Calculations on CaIrGaZn in R3m with DFT-PBEsol yield an average volume per atom of 20.3 Å^3/atom. With DFT-r2SCAN, we obtain for Sc$_5$VN$_6$ in C2/m an average volume per atom of 10.9 Å^3/atom. Calculations on V3Mo3RhGa in R3 with DFT-r2SCAN yield an average volume per atom of 14.3 Å^3/atom. Calculations on Ra$_2$MgBi$_2$ in Ibam with r2SCAN+rVV10 yield an average volume per atom of 41.7 Å^3/atom.